DFT results

a-SnO₂-MgO-Ga₂O₃ (28.9 mol% MgO and 11.1 mol% Ga₂O₃, balance SnO₂) | r2SCAN+rVV10 (remark: a learned potential made the glass) | harmonic vibrational heat capacity per unit mass at 500 K 0.528 kJ/(kg K) | harmonic vibrational heat capacity per unit mass at 600 K 0.547 kJ/(kg K)
AgNiTe2 in R-3m, Co substituting for Ag, 1 in 7 | DFT-PBEsol | average DOS within approximately ±0.4 eV of the Fermi level 0.557 states/eV per atom